According to r²SCAN, orthorhombic Ba3 In1 Ir3 [Cmcm] has a conventional cell volume (28 atoms) of 779.8 Å³.